Compound & Functional & Remark & Refractive index at 1550 nm \\
\hline
amorphous Ge31Ga11Se48Te10 & r2SCAN with HSE06's shift & a learned potential made the glass & 2.993 \\